Calculated properties

Q: What does rSCAN give for hexagonal Pd2Ge in P-62m?
A: The density of states within about 0.2 eV of the Fermi level is 0.237 states/eV per atom.

Q: What does DFT (r2SCAN) give for LaScPd₃ in P2₁/c?
A: The states at the Fermi level is 0.51 per eV per atom.

Task: estimate the r2SCAN+rVV10 result for Cs₂TcI₅Br in I4mm.
Answer: distance to the next valence band of its spin 0.03 eV

Q: What does r2SCAN+rVV10 give for Y₃CBr₅ in P1̄?
A: The hole mass (at 11° from b) is 0.47 m_e, the hole mass (at 22° from the normal to the ab plane) is 2.9 m_e and the hole mass (at 8° from the normal to the bc plane) is 6.6 m_e.

Q: What does PBEsol+D3(BJ) give for a neutral vacancy on the As sublattice in Cs₂AsTe₃ in P2₁/c (24-atom host supercell, chemical potentials taken from the elemental phases) (remark: doubtful: it includes the strain energy of another functional's geometry)?
A: The defect formation energy is 0.60 eV.

Q: What does DFT (r2SCAN) give for Ce₅Tl₃ in I4/mcm?
A: The magnetisation is 0.31 T.

Task: estimate the r2SCAN+U+rVV10 result for KCu₂TeCl₈ in P1̄.
Answer: mean Bader basin volume (K) 22.1 Å³, mean Bader basin volume (Cu) 13.7 Å³, mean Bader basin volume (Te) 17.2 Å³ and mean Bader basin volume (Cl) 30.2 Å³

Q: What does DFT (r2SCAN) give for Ba2Zn5Si in Cmcm?
A: The interband ε2 (3 eV) is 12 and the interband ε2 (5 eV) is 5.1.

Task: estimate the r2SCAN+rVV10 result for YRh₂(110) [Fd3̄m] covered by K(110) [Im3̄m], fit 3.
Answer: work of separation 1.16 J/m², shortest distance across 3.28 Å and contact potential -1.76 eV

Task: estimate the r2SCAN+rVV10 result for La₂Hf₂O₇(110) [Fd3̄m] covered by Nb₃Ge(110) [Pm3̄n].
Answer: shortest distance across 2.09 Å and interface dipole 1.12 eV

Q: What does PBEsol+U give for α-Fe2O3 in R-3c?
A: The static permittivity is 26.5.
In experiments on it, the static permittivity is 25 (α, 298 K).

Q: What does rMS-RPBEl give for a neutral vacancy on the Co sublattice (next to 5 Co and 7 Ni) in CoNi in Pmmn (24-site supercell, μ_Ni at the Ni-rich limit) (remark: doubtful: it includes the strain energy of another functional's geometry)?
A: The defect formation energy is 1.87 eV.